NiPdSi (P-62m); r²SCAN; unit cell volume: 111.9 Å³; number of formula units Z: 3
CaLa₂HfO₆ (P2₁/c); r²SCAN; unit cell volume: 289.6 Å³; number of atoms in the cell: 20
Ti₄Ta₂Ga₃C₃ (C2/c); r²SCAN; unit cell volume: 660.0 Å³; number of formula units Z: 4
ScOs₂ (P6₃/mmc); r²SCAN; unit cell volume: 198.5 Å³; number of formula units Z: 4
La₂Ir₃NiP₄ (P-4m2); r²SCAN; unit cell volume (10 atoms): 168.5 Å³
Ag₂Se (P-3m1); vdW-DF-cx (remark: doubtful: it relaxed to a cell whose proportions differ from the given one's by over 8%); unit cell volume: 59.90 Å³; number of formula units Z: 1; volume per atom: 19.97 Å³
Hf₃WSi₂C₆ (P3m1); r²SCAN; unit cell volume (12 atoms): 161.9 Å³; volume per atom: 13.49 Å³
PdPt₅AlIn (Immm); SevenNet-0 (machine-learned potential); unit cell volume (16 atoms): 254.4 Å³
Cd2Zn4SSe5 (Cm); r²SCAN; unit cell volume (24 atoms): 579.2 Å³; volume per atom: 24.13 Å³
CdHfZn (I4mm); HSE; unit cell volume (6 atoms): 114.6 Å³; volume per atom: 19.09 Å³
Na₂Ti₂As₂O (I4/mmm); optB88-vdW; unit cell volume (14 atoms): 250.7 Å³; volume per atom: 17.91 Å³
Hg₄CdSSe₄ (Imm2); GGA-PBEsol; unit cell volume: 562.6 Å³; number of formula units Z: 2; volume per atom: 28.13 Å³
ordered Cd₀.₈Zn₀.₂Se₀.₂Te₀.₈ (I-4m2); vdW-DF; unit cell volume (20 atoms): 697.4 Å³
In₃GaSb₄ (R3m); MACE-MPA-0 (machine-learned potential); unit cell volume (hexagonal axes): 828.9 Å³; number of formula units Z: 3; volume per atom: 34.54 Å³
Zr₄GeSb (P4/mcc); r²SCAN; unit cell volume: 256.7 Å³; number of atoms in the cell: 12
NiCuAl2 (Cmme); PET-OMat-S (machine-learned potential); unit cell volume (16 atoms): 204.1 Å³
Na₂AlH₅ (P4/mmm); AM05; unit cell volume (Z = 1): 99.62 Å³
BeB₂ (P6₃/mmc); r²SCAN+rVV10; unit cell volume: 38.82 Å³; number of formula units Z: 2
MgAgIn₂ (P4/mmm); r²SCAN; unit cell volume: 85.40 Å³; number of formula units Z: 1
Mg2Cr2S5 (Pmc21); r²SCAN+rVV10; unit cell volume (Z = 8): 1314 Å³; volume per atom: 18.25 Å³
HfTiGe2 (Pmma); GGA-PBEsol; unit cell volume: 135.7 Å³; number of formula units Z: 2
ZrTiC₂ (P4/mmm); HSE; unit cell volume: 46.16 Å³; number of formula units Z: 1
ThSb₂ (P4/nmm); PET-MAD-S 1.6 (machine-learned potential); unit cell volume: 176.1 Å³; number of formula units Z: 2; volume per atom: 29.35 Å³
CrB-type ScSi (Cmcm); TM; unit cell volume: 142.0 Å³; number of atoms in the cell: 8; volume per atom: 17.74 Å³